Simulation summary

| Crystal | Space group | System | Theory | Remark | Result |
|---|---|---|---|---|---|
| RbIrNbO6 | P2 | (010) surface | r2SCAN | may be polar | surface energy σ 0.73 J/m2 |
| Pd2PtBi | #123 | - | r2SCAN | - | volume-normalized absorption cross section of a small nanosphere in water (400–700 nm) 10 μm²/μm³; volume-normalized absorption cross section of a small nanosphere in water (700–1350 nm) 4.0 μm²/μm³ |
| HfNb2Mo8 | C2/m | (110) surface, 9.3 Å film | rev-vdW-DF2 | - | WF 4.08 eV |
| V2SnO6 | #162 | AFM stacking of FM (11-20) layers | PBEsol | - | volume 10.4 Å3/atom |
| FrAgHfTe3 | #11 | - | r²SCAN+rVV10 | - | silver 4d occupation number per atom 9.9; DOS-weighted average of E − E_VBM over occupied Ag 4d states -4.61 eV; hafnium 5d occupation number per atom 2.8; tellurium 5s occupation number per atom 1.8; DOS-weighted average of E − E_VBM over occupied Te 5s states -11.26 eV; tellurium 5p occupation number per atom 4.7 |
| BaMg5Si3 | #63 | free holes | HSE06 with spin–orbit coupling | - | Seebeck coefficient (1e+18 cm⁻³ doping, 300 K) 61 μV/K; Seebeck coefficient (1e+19 cm⁻³ doping, 300 K) 194 μV/K; Seebeck coefficient (1e+20 cm⁻³ doping, 300 K) 102 μV/K; Seebeck coefficient (1e+21 cm⁻³ doping, 300 K) 29 μV/K |
| alpha-Al2O3 | #167 | complex of a Ca-for-Al substitution and an Y-for-Al substitution | r2SCAN | - | trap level E_t − E_v (2+/+) -0.24 eV; trap level E_t − E_v (+/0) 0.02 eV; acceptor ionization energy (0/−) 0.63 eV |
| Sc2Fe3Al(10-17) slab | #166 | - | r2SCAN | - | surface energy σ 1.93 J/m2 |